Calculated properties

| Formula | Space group | Theory | Remark | Unit cell volume [Å³] | Number of formula units Z |
|---|---|---|---|---|---|
| tetragonal CaFePdGe2 | I-4m2, #119 | PET-OMat-S (machine-learned potential) | not the ground state | 179.0 | 2 |
| cubic CoAl3 | Pm-3m, #221 | PBEsol | - | 53.28 | 1 |